Calculated properties

According to r2SCAN, Os-189 Mossbauer data on K$_{3}$OsBr$_{2}$F$_{6}$ in C2/m has an Os IS (vs. 189Ir source) of 0.22 mm/s.
At the r2SCAN level, Os-189 Mossbauer data on Ca$_{2}$OsO$_{6}$ in P4$_{2}$/mnm shows an Os IS (vs. 189Ir source) of -2.78 mm/s.
At the r2SCAN level, Os-189 Mossbauer data on Er$_{3}$Os in Pnma shows an Os IS (vs. 189Ir source) of -2.32 mm/s.
At the r2SCAN level, Os-189 Mossbauer data on NdOs$_{2}$B$_{2}$ in Fddd shows an Os IS (vs. 189Ir source) of -0.83 mm/s.
At the r2SCAN+rVV10 level, Os-189 Mossbauer data on KOsONCl$_{5}$ in P2$_{1}$/m shows an Os IS (vs. 189Ir source) of 0.14 mm/s.
At the r2SCAN level, Os-189 Mossbauer data on La$_{3}$OsO$_{7}$ in Cmcm shows an Os IS (vs. 189Ir source) of 0.05 mm/s.
At the r2SCAN level, Os-189 Mossbauer data on Na$_{2}$AcOsO$_{6}$ in P2$_{1}$/c shows an Os IS (vs. 189Ir source) of -1.86 mm/s.